Computed values

- baddeleyite-type HfO2, complex of a Ba substitutional on Hf and a Ca substitutional on Hf (Ba_Hf–Ca_Hf): PBE0 (remark: the host may rearrange around Ba_Hf–Ca_Hf(0); the host may rearrange around Ba_Hf(0); the host may rearrange around Ca_Hf(0)) binding energy (positive if they attract) (Ba_Hf(0) + Ca_Hf(0) → Ba_Hf–Ca_Hf(0)) 1.71 eV